DFT results

r2SCAN predicts that TiNbCd8 intermetallic in P4/m (remark: another spin order may be lower) has a magnetic moment of 4.46 μB/formula unit.
r²SCAN+rVV10 gives Hf2TeS3 in P-3m1 a magnetic moment of 0.00 μB per formula unit.
r2SCAN gives Sc3CuN in Imma a total spin moment per formula unit of 0.00 μB.
r2SCAN gives Y3Ir intermetallic in Pnma a net magnetic moment of 0.00 μB/formula unit.
r2SCAN gives the lanthanum iridium telluride LaIrTe in Pnma a net magnetic moment of 0.00 μB/formula unit.
BEEF-vdW predicts that L12 Fe3Pt has a total spin moment of 8.57 μB/formula unit.
r2SCAN predicts that FeRhCu2 intermetallic in I-4m2 has a net moment of 3.94 μB/formula unit.
r2SCAN gives the scandium zirconium arsenide Sc2ZrAs in Cmcm a net magnetic moment of 0.00 μB/formula unit.
LAK predicts that RuPt3Ni2 intermetallic in P3m1 (remark: another spin order may be lower) has a total magnetic moment per formula unit of 4.64 μ_B.
r2SCAN gives Be4SiN4 in Cm a total magnetization of 0.00 μB per formula unit.
r²SCAN+rVV10 predicts that NbCo2Ga in I4/mmm (remark: another spin order may be lower) has a magnetic moment of 2.0 μB per formula unit.
r²SCAN+U predicts that the francium uranium chloride FrUCl5 in C2/m has a magnetic moment per formula unit of 0.00 μB.
r2SCAN predicts that the zirconium manganese germanide ZrMnGe in P-62m has a net magnetic moment of 2.66 μB per formula unit.
r2SCAN predicts that Tb2HfN2S2 in P21/c (remark: 4f moments left out) has a total magnetization of 0.00 μB per formula unit.
r²SCAN+U gives the nickel scandium oxide NiSc2O4 in P-1 a magnetic moment per formula unit of 0.00 μB.
r²SCAN+rVV10 predicts that the strontium gallium hydride SrGaH5 in P4/nmm has a net moment per formula unit of 0.00 μB.
r2SCAN predicts that CaAsP2 in P-1 has a net magnetic moment of 0.00 μB/formula unit.
HSE06 predicts that Fe5Ag2Pt2Ni intermetallic in Pmm2 (remark: another spin order may be lower) has a total magnetic moment per formula unit of 17.36 μB.
r2SCAN predicts that TbPd2Ge2 in I4/mmm (remark: 4f moments left out) has a total magnetic moment of 0.00 μB per formula unit.
PBEsol predicts that Hf2GaSb3 in P-4m2 has a total magnetic moment of 0.00 μB/formula unit.
PBE predicts that the cerium thorium nitride CeThN2 in R-3m has a magnetic moment of 0.00 μB per formula unit.
r2SCAN predicts that Nd2CuO4-type La2PdO4 has a magnetic moment of 0.00 μB per formula unit.
r²SCAN+rVV10 predicts that RbPbBi intermetallic in Imm2 has a total magnetic moment of 0.00 μB/formula unit.
LDA gives Ta2FeCoNi4 intermetallic in Cmmm (remark: another spin order may be lower) a magnetic moment of 2.00 μB/formula unit.
r2SCAN gives the vanadium gallium silicide VGaSi2 in C2 (remark: the magnetic order is undecided) a magnetic moment of 0.14 μB per formula unit.
PBEsol gives the calcium manganese iron nitride Ca4MnFeN4 in Cm (remark: not the ground state) a magnetic moment per formula unit of 2.88 μB.
r2SCAN predicts that Y2MnH6 in Fm-3m has a magnetic moment of 0.64 μB per formula unit.
r2SCAN gives Ruddlesden-Popper Sr2HfO4 a total magnetization of 0.00 μB per formula unit.
PBE predicts that the silver chromium sulfide AgCrS2 in C2/m has a net moment per formula unit of 0.00 μB.
r2SCAN gives YRh intermetallic in Cmcm a total magnetization of 0.00 μB per formula unit.
r²SCAN+D4 gives Au(AsF6)F2 in P-1 a magnetic moment per formula unit of 0.00 μB.
HSE06 predicts that the cesium lutetium chloride Cs3LuCl6 in R-3c has a total magnetization of 0.00 μB per formula unit.